compound; symmetry; functional; result
NiMnLaC₂; I4̄m2; r²SCAN; "unscreened free-carrier plasma energy ħω_p 3.58 eV; energy of the lowest plasmon mode 12.06 eV; αs (opaque sample) 47 %; luminous transmittance T_lum for a 10 nm thin film 24 %; width of the hyperbolic region 0.00 eV; average interband ε₂ between 800 and 2500 nm 27"
La2Pt2Au3; C2/m; r²SCAN; "unscreened free-carrier plasma energy ħω_p 3.77 eV; minimum Drude plasma frequency over polarization directions 3.11 eV; energy of the lowest plasmon mode 11.42 eV; αs (opaque sample) 47 %; luminous transmittance T_lum for a 10 nm thin film 31 %; width of the hyperbolic region 0.00 eV"
Zn₆AgIrBa₂; Fm3̄m; r²SCAN; "unscreened free-carrier plasma energy ħω_p 2.19 eV; energy of the lowest plasmon mode 10.70 eV; αs (opaque sample) 54 %; luminous transmittance T_lum for a 10 nm thin film 29 %; average interband ε₂ between 800 and 2500 nm 16"
Al₁₅Ni₃Ge₄; Im3̄m; r²SCAN; "unscreened free-carrier plasma energy ħω_p 2.34 eV; energy of the lowest plasmon mode 16.57 eV; αs (opaque sample) 36 %; luminous transmittance T_lum for a 10 nm thin film 11 %; average interband ε₂ between 800 and 2500 nm 46"